First-principles data

compound & symmetry & theory & result \\
\hline
Sr2(NO3)(OH)3 & No. 189 & r2SCAN & rms displacement of Sr along c at 298 K 0.089 Å; rms vibrational amplitude of strontium in a direction perpendicular to c at 298 K 0.112 Å; rms displacement of N along c at 298 K 0.117 Å; rms vibrational amplitude of nitrogen in a direction perpendicular to c at 298 K 0.110 Å; rms displacement of H along c at 298 K 0.206 Å; rms vibrational amplitude of hydrogen in a direction perpendicular to c at 298 K 0.189 Å \\
chromic sulfate & No. 148 & r2SCAN+U & rms displacement of Cr along c at 298 K 0.068 Å; rms vibrational amplitude of chromium in a direction perpendicular to c at 298 K 0.067 Å; rms displacement of S along c at 298 K 0.072 Å; rms vibrational amplitude of sulfur in a direction perpendicular to c at 298 K 0.068 Å; rms displacement of O along c at 298 K 0.108 Å; rms vibrational amplitude of oxygen in a direction perpendicular to c at 298 K 0.100 Å \\
Cu2CdGeSe4 & Pmn21 & r2SCAN & Cu rms displacement from equilibrium along a, ⟨u_a²⟩^(1/2), at 298 K 0.136 Å; rms vibrational amplitude of Cu in the b direction at 298 K 0.141 Å; rms displacement of Cu along c at 298 K 0.132 Å; Cd rms displacement from equilibrium along a, ⟨u_a²⟩^(1/2), at 298 K 0.132 Å; rms vibrational amplitude of Cd in the b direction at 298 K 0.138 Å; rms displacement of Cd along c at 298 K 0.128 Å \\
alpha-Bi(SeO3)Cl & - & r2SCAN & Bi rms displacement from equilibrium along a, ⟨u_a²⟩^(1/2), at 298 K 0.119 Å; rms vibrational amplitude of Bi in the b direction at 298 K 0.102 Å; rms displacement of Bi along c at 298 K 0.099 Å; Se rms displacement from equilibrium along a, ⟨u_a²⟩^(1/2), at 298 K 0.119 Å; rms vibrational amplitude of Se in the b direction at 298 K 0.099 Å; rms displacement of Se along c at 298 K 0.107 Å \\
Cu2InGaTe4 & No. 121 & r2SCAN+rVV10 & rms displacement of Cu along c at 298 K 0.135 Å; rms vibrational amplitude of copper in a direction perpendicular to c at 298 K 0.129 Å; rms displacement of In along c at 298 K 0.118 Å; rms vibrational amplitude of indium in a direction perpendicular to c at 298 K 0.115 Å; rms displacement of Ga along c at 298 K 0.107 Å; rms vibrational amplitude of gallium in a direction perpendicular to c at 298 K 0.111 Å \\
lacroixite (NaAl(PO4)F) & - & r2SCAN & F rms displacement from equilibrium along a, ⟨u_a²⟩^(1/2), at 298 K 0.091 Å; rms vibrational amplitude of F in the b direction at 298 K 0.071 Å; rms displacement of F along c at 298 K 0.062 Å \\
Cs3AuGe4 & No. 59 & r2SCAN & Cs rms displacement from equilibrium along a, ⟨u_a²⟩^(1/2), at 298 K 0.185 Å; rms vibrational amplitude of Cs in the b direction at 298 K 0.216 Å; rms displacement of Cs along c at 298 K 0.179 Å; Au rms displacement from equilibrium along a, ⟨u_a²⟩^(1/2), at 298 K 0.155 Å; rms vibrational amplitude of Au in the b direction at 298 K 0.151 Å; rms displacement of Au along c at 298 K 0.111 Å \\
CuAlSeS & I212121 & r2SCAN & Cu rms displacement from equilibrium along a, ⟨u_a²⟩^(1/2), at 298 K 0.123 Å; rms vibrational amplitude of Cu in the b direction at 298 K 0.128 Å; rms displacement of Cu along c at 298 K 0.125 Å; Al rms displacement from equilibrium along a, ⟨u_a²⟩^(1/2), at 298 K 0.095 Å; rms vibrational amplitude of Al in the b direction at 298 K 0.092 Å; rms displacement of Al along c at 298 K 0.091 Å \\
Cu2Cd Laves phase & No. 194 & r2SCAN & rms displacement of Cu along c at 298 K 0.095 Å; rms vibrational amplitude of copper in a direction perpendicular to c at 298 K 0.097 Å; rms displacement of Cd along c at 298 K 0.094 Å; rms vibrational amplitude of cadmium in a direction perpendicular to c at 298 K 0.101 Å \\
DyNi(SO4)(OH)3 & Pnma & r2SCAN+U & H rms displacement from equilibrium along a, ⟨u_a²⟩^(1/2), at 298 K 0.167 Å; rms vibrational amplitude of H in the b direction at 298 K 0.137 Å; rms displacement of H along c at 298 K 0.147 Å; S rms displacement from equilibrium along a, ⟨u_a²⟩^(1/2), at 298 K 0.068 Å; rms vibrational amplitude of S in the b direction at 298 K 0.085 Å; rms displacement of S along c at 298 K 0.075 Å \\
ditantalum nitride & No. 162 & r2SCAN & rms displacement of Ta along c at 298 K 0.049 Å; rms vibrational amplitude of tantalum in a direction perpendicular to c at 298 K 0.050 Å; rms displacement of N along c at 298 K 0.058 Å; rms vibrational amplitude of nitrogen in a direction perpendicular to c at 298 K 0.056 Å \\
Ba2InO3Cl & No. 129 & r2SCAN & rms displacement of Ba along c at 298 K 0.087 Å; rms vibrational amplitude of barium in a direction perpendicular to c at 298 K 0.095 Å; rms displacement of In along c at 298 K 0.081 Å; rms vibrational amplitude of indium in a direction perpendicular to c at 298 K 0.068 Å; rms displacement of O along c at 298 K 0.113 Å; rms vibrational amplitude of oxygen in a direction perpendicular to c at 298 K 0.117 Å \\
BaLa2IrO6(O2) & No. 10 & r2SCAN & Ir rms displacement from equilibrium along a, ⟨u_a²⟩^(1/2), at 298 K 0.071 Å; rms vibrational amplitude of Ir in the b direction at 298 K 0.055 Å; rms displacement of Ir along c at 298 K 0.066 Å; O rms displacement from equilibrium along a, ⟨u_a²⟩^(1/2), at 298 K 0.086 Å; rms vibrational amplitude of O in the b direction at 298 K 0.093 Å; rms displacement of O along c at 298 K 0.088 Å \\
hcp Ru & P63/mmc & r2SCAN & rms displacement of Ru along c at 298 K 0.050 Å; rms vibrational amplitude of ruthenium in a direction perpendicular to c at 298 K 0.048 Å \\
stannite-type CuZn2InS4 & - & r2SCAN & rms displacement of S along c at 298 K 0.094 Å; rms vibrational amplitude of sulfur in a direction perpendicular to c at 298 K 0.093 Å \\
BaNd2ZnS5 & No. 140 & r2SCAN & rms displacement of Ba along c at 298 K 0.112 Å; rms vibrational amplitude of barium in a direction perpendicular to c at 298 K 0.108 Å; rms displacement of Nd along c at 298 K 0.090 Å; rms vibrational amplitude of neodymium in a direction perpendicular to c at 298 K 0.083 Å; rms displacement of Zn along c at 298 K 0.077 Å; rms vibrational amplitude of zinc in a direction perpendicular to c at 298 K 0.103 Å \\
Nd2As4O9 & No. 2 & r2SCAN & Nd rms displacement from equilibrium along a, ⟨u_a²⟩^(1/2), at 298 K 0.079 Å; rms vibrational amplitude of Nd in the b direction at 298 K 0.073 Å; rms displacement of Nd along c at 298 K 0.106 Å; As rms displacement from equilibrium along a, ⟨u_a²⟩^(1/2), at 298 K 0.126 Å; rms vibrational amplitude of As in the b direction at 298 K 0.097 Å; rms displacement of As along c at 298 K 0.097 Å \\
Mg14CoVO16 & No. 123 & r2SCAN+U & rms displacement of O along c at 298 K 0.063 Å; rms vibrational amplitude of oxygen in a direction perpendicular to c at 298 K 0.063 Å \\
chromium aluminum carbide & No. 166 & r2SCAN & rms displacement of Cr along c at 298 K 0.061 Å; rms vibrational amplitude of chromium in a direction perpendicular to c at 298 K 0.060 Å; rms displacement of Al along c at 298 K 0.067 Å; rms vibrational amplitude of aluminum in a direction perpendicular to c at 298 K 0.087 Å; rms displacement of C along c at 298 K 0.072 Å; rms vibrational amplitude of carbon in a direction perpendicular to c at 298 K 0.063 Å \\
InZr2(PO4)3 & No. 167 & r2SCAN & rms displacement of In along c at 298 K 0.188 Å; rms vibrational amplitude of indium in a direction perpendicular to c at 298 K 0.249 Å; rms displacement of Zr along c at 298 K 0.065 Å; rms vibrational amplitude of zirconium in a direction perpendicular to c at 298 K 0.070 Å; rms displacement of P along c at 298 K 0.074 Å; rms vibrational amplitude of phosphorus in a direction perpendicular to c at 298 K 0.075 Å \\
high-temperature monoclinic bismuth(III) phosphate & - & r2SCAN & Bi rms displacement from equilibrium along a, ⟨u_a²⟩^(1/2), at 298 K 0.085 Å; rms vibrational amplitude of Bi in the b direction at 298 K 0.085 Å; rms displacement of Bi along c at 298 K 0.085 Å; P rms displacement from equilibrium along a, ⟨u_a²⟩^(1/2), at 298 K 0.080 Å; rms vibrational amplitude of P in the b direction at 298 K 0.075 Å; rms displacement of P along c at 298 K 0.075 Å \\
Cs2MnO4 & Pnma & r2SCAN+U & O rms displacement from equilibrium along a, ⟨u_a²⟩^(1/2), at 298 K 0.163 Å; rms vibrational amplitude of O in the b direction at 298 K 0.169 Å; rms displacement of O along c at 298 K 0.166 Å \\
CaSc2Se4 & No. 10 & r2SCAN+rVV10 & Ca rms displacement from equilibrium along a, ⟨u_a²⟩^(1/2), at 298 K 0.110 Å; rms vibrational amplitude of Ca in the b direction at 298 K 0.091 Å; rms displacement of Ca along c at 298 K 0.090 Å; Sc rms displacement from equilibrium along a, ⟨u_a²⟩^(1/2), at 298 K 0.086 Å; rms vibrational amplitude of Sc in the b direction at 298 K 0.086 Å; rms displacement of Sc along c at 298 K 0.096 Å \\
Ba2AlRuO6 & No. 166 & r2SCAN & rms displacement of Ba along c at 298 K 0.085 Å; rms vibrational amplitude of barium in a direction perpendicular to c at 298 K 0.073 Å; rms displacement of Al along c at 298 K 0.062 Å; rms vibrational amplitude of aluminum in a direction perpendicular to c at 298 K 0.067 Å; rms displacement of Ru along c at 298 K 0.053 Å; rms vibrational amplitude of ruthenium in a direction perpendicular to c at 298 K 0.055 Å \\